Computed values

Task: estimate the SCAN result for cubic antiperovskite Ca₃GeO in Pm3̄m.
Answer: cell volume 104.1 Å³, number of atoms in the cell 5 and volume per atom 20.82 Å³

Task: estimate the r²SCAN result for V₂CP MAX phase.
Answer: cell volume 88.16 Å³, number of atoms in the cell 8 and volume per atom 11.02 Å³